PBEsol+DMFT predicts that MoNi4 (space group C2/m) has a coefficient of the T-linear term in the electronic heat capacity of 63.10 mJ/(mol K²).